Simulation summary

- ScNi2B2C (Cmcm, No. 63): linear response in r2SCAN EPC constant λ 0.29
- Nb4CAs3 (P63/mmc, No. 194), spin-orbit: if heavy: linear response in r2SCAN EPC constant λ 0.24
- Ru2B3 (P63/mmc, No. 194): linear response in r2SCAN EPC constant λ 0.13